Calculated properties

Formula; Symmetry; System; Functional; Lattice thermal conductivity [W/(m K)]; Isotopically pure lattice thermal conductivity [W/(m K)]; Lattice thermal conductivity in 100 nm grains [W/(m K)]; Lattice thermal diffusivity [mm²/s]; Isochoric heat capacity [MJ/(m³ K)]; Heat capacity weighted anharmonic linewidth percent of frequency; measured
CrN; P63/mmc; at 300 K; r²SCAN; 81; 83; 32; 24; 3.34; 0.56; CrN (Fm-3m): thermal conductivity 11.9 W/(m K) (293 K, zero porosity)